Computed values

According to r2SCAN, monoclinic barium metavanadate (BaV2O6) in #12 has a V–O nearest-neighbor distance of 1.62 Å and a Ba–O nearest-neighbor distance of 2.63 Å.
According to r²SCAN+rVV10, amorphous Si0.88Al0.12O1.031N0.606 (remark: a learned potential made the glass) has a ⟨Z*⟩ of Al of 2.75 e, a ⟨Z*⟩ of N of -2.14 e, a ⟨Z*⟩ of O of -1.80 e and a ⟨Z*⟩ of Si of 3.21 e.
According to PBEsol+DMFT, the Cu_Si defect in D03 trimanganese silicide (1 of 8 replaced) has a largest screened d-shell local moment in the paramagnetic phase of 3.028 Bohr magnetons and a highest instantaneous on-site magnetic moment of the d electrons of 3.313 Bohr magnetons.
According to r2SCAN, BiPdSnO6 in P-31c has a Bi 6s electron count per atom (filled states) of 1.5, an occupied Bi 6s band centre relative to EF of -8.93 eV, a Bi 6p electron count per atom (filled states) of 1.2, an occupied Bi 6p band centre relative to EF of -4.62 eV, a Pd 4d electron count per atom (filled states) of 7.8 and an occupied Pd 4d band centre relative to EF of -4.23 eV.